Simulation summary

Sr2YHfAs4 [P2/m] by r2SCAN+rVV10 -> E_f -1.39 eV atom⁻¹
cubic Ga₆NiLa₂ [#225] by SevenNet-0 (machine-learned potential) -> E_f -0.61 eV atom⁻¹